Sn2GeSi7 (R3m) by r²SCAN -> cell volume V (hexagonal axes) 693.1 Å³, number of formula units Z 3
C1 La1 Sc3 (Pm3̄m, cubic) by LDA -> unit cell volume 98.58 Å³, number of formula units Z 1, volume per atom 19.72 Å³
Lu3 Mg1 N1 (Pm3̄m, cubic) by r2SCAN+rVV10 -> volume of the conventional unit cell 104.5 Å³, number of atoms in the cell 5
Cd4 S7 Se1 Zn4 (P3m1, trigonal) by r²SCAN -> unit-cell volume 364.0 Å³, number of formula units Z 1, volume per atom 22.75 Å³
cubic BaTiO₃ by rSCAN -> unit cell volume (Z = 1) 64.14 Å³
Ba1 Mn3 Se4 (Pnma, orthorhombic) by r²SCAN -> volume of the unit cell 901.4 Å³, number of atoms in the cell 32
Hf1 O5 W1 (I4mm, tetragonal) by LDA -> unit cell volume 263.8 Å³, number of atoms in the cell 14
AlBNP (Pmm2) by r2SCAN+rVV10 -> cell volume V (Z = 2) 130.9 Å³
Ni1 O8 Tc2 (P3̄, trigonal) by r²SCAN -> cell volume V (11 atoms) 169.4 Å³, volume per atom 15.40 Å³
Ru2O3(SO3) (P21) by r2SCAN+rVV10 -> unit cell volume (18 atoms) 211.0 Å³
Ag1 I1 (Fm3̄m, cubic) by r2SCAN+rVV10 -> volume of the unit cell (Z = 4) 223.7 Å³
Se1 Tl2 (I422, tetragonal) by r2SCAN+rVV10 -> conventional cell volume (30 atoms) 907.5 Å³
HfZnCuAl (F-43m) by GGA-PBEsol -> conventional cell volume (16 atoms) 241.7 Å³, volume per atom 15.11 Å³
Ga1 Ge1 Li1 Se4 (I4̄, tetragonal) by HSEsol -> volume of the conventional unit cell (Z = 2) 344.5 Å³, volume per atom 24.61 Å³
C3 Hf2 Ti1 (P3̄m1, trigonal) by SevenNet-l3i5 (machine-learned potential) -> volume of the conventional unit cell (6 atoms) 70.81 Å³
SrPbO2 (R-3m) by r²SCAN -> unit cell volume (hexagonal axes) 209.6 Å³, number of atoms in the cell 12